{"formula": "tetragonal NaSbN2", "sg": "I-42d", "case": "(101) facet", "xc": "r2SCAN", "vacuum work function [eV]": 4.43}
{"formula": "IrPTe", "sg": "Pca21", "xc": "r²SCAN0", "calculated E_gap [eV]": 2.15}
{"formula": "monoclinic Sr2Bi2O2Te3", "sg": "C2/m", "xc": "r²SCAN+rVV10", "atomic volume [Å³ per atom]": 28.0}
{"formula": "orthorhombic ordered Hg0.5Zn0.5S", "sg": "Pnma", "xc": "r²SCAN+rVV10", "in-plane effective electron mass m*_e,∥ [mₑ]": 0.17, "density of states effective mass for electrons [mₑ]": 0.20, "CB effective density of states at 300 K [per cm³]": 2.2e+18, "gap to the next-higher conduction band [eV]": 0.80, "hole eff. mass [mₑ]": 0.74, "in-plane hole effective mass [mₑ]": 0.55}
{"formula": "orthorhombic Rb3ReO4", "sg": "Imm2", "case": "+2.4% strain along the [001] axis, no transverse cell relaxation", "xc": "PBEsol", "threshold energy for strong absorption (10 per micrometer) [eV]": 2.725, "R at 589 nm [%]": 12.02, "index of refraction n for 589 nm light": 2.021, "absorption index k at 589 nm": 0.248, "index of refraction n for 193 nm light": 1.431, "absorption index k at 193 nm": 0.679}
{"formula": "ScPt7Si2", "sg": "I4/mmm", "xc": "r2SCAN", "DOS at the Fermi level (SOC included) [per eV per atom]": 0.26, "SOC-corrected cohesive energy [eV per atom]": 5.84}
{"formula": "tetragonal CaZrV2O8", "sg": "I-4m2", "xc": "r2SCAN", "highest polar LO phonon frequency [cm-1]": 979}
{"formula": "film of LaGaO3(100) [Pnma] on AlAs(110) [F-43m]", "xc": "r²SCAN+rVV10", "work of separation W_sep [J/m^2]": 1.96, "minimum distance across the interface d_min [Å]": 1.82, "interfacial dipole [eV]": -2.19}